Crystal; Symmetry; System; Functional; Largest spin moment on one atom [μB]
MnTi₂Se₄; C2/m; ferromagnetic alignment; r2SCAN; 3.921